Simulation summary

Stillinger-Weber (force field) run on Cd₃ZnS₄ (R3m) finished: unit cell volume (hexagonal axes) = 562.3 Å³, number of formula units Z = 3, volume per atom = 23.43 Å³
r2SCAN run on Zr₄RhN₂ (Cmcm) finished: unit cell volume (Z = 4) = 434.8 Å³
PBE run on VN (P63/mmc) finished: unit cell volume (8 atoms) = 69.41 Å³, volume per atom = 8.676 Å³
r2SCAN run on Lu₂CrTh₃O₁₂ (P4̄2m) finished: unit cell volume (Z = 1) = 247.1 Å³